First-principles data

strained cells' stresses (r2SCAN+rVV10) run on Au₃AsS₃ (R3c, No. 161), temperature: 600, carriers: electrons, doping: 19 finished: longitudinal modulus M passed to AMSET = 58 GPa
strained cells' stresses (r2SCAN) run on Zn₄CdSe₄S (I4̄, No. 82), temperature: 600, bands: hse06, carriers: electrons, doping: 19 finished: longitudinal modulus M passed to AMSET = 100 GPa
strained cells' stresses (r2SCAN+rVV10) run on Ta₃YS₆ (P6₃22, No. 182), temperature: 900, bands: hse06, carriers: holes, doping: 19 finished: longitudinal modulus M passed to AMSET = 182 GPa
strained cells' stresses (r2SCAN+rVV10) run on CdI2-type SnSe₂, temperature: 300, bands: hse06, carriers: electrons, doping: 19 finished: longitudinal modulus M passed to AMSET = 59 GPa
strained cells' stresses (r2SCAN) run on Sn₃RhCo₃Ge₃Te₆ (R3̄, No. 148) finished: longitudinal modulus M passed to AMSET = 159 GPa
strained cells' stresses (r2SCAN) run on ordered Mg₀.₈Zn₀.₂Se (Cmc2₁, No. 36), temperature: 900, bands: hse06, carriers: holes, doping: 19 finished: longitudinal modulus M passed to AMSET = 78 GPa
strained cells' stresses (r2SCAN) run on Ca₂AsI (R3̄m, No. 166) finished: longitudinal modulus M passed to AMSET = 62 GPa